First-principles data

Formula	Symmetry	Theory	Remark	Pugh's ductility index (B/G)	v_l [km/s]	v_t [km/s]	Average speed of sound [km/s]	Debye temperature [K]	κ_min [W/(m K)]
Ta5Au	Cmmm	r2SCAN	metallic, and in good metals electrons carry most of the heat	3.43	4.12	1.89	2.13	242	0.64